Computed values

Calculations on VGaO$_4$ [No. 12] with PBEsol yield an average volume per atom of 11.4 Å³ per atom.
With r²SCAN+rVV10, we obtain for UBaRb$_2$Te$_4$ [No. 10] an E$_{hull}$ of 15 meV atom⁻¹, a cohesive energy of the solid of 3.91 eV/atom and a calculated density of 5.28 g cm⁻³.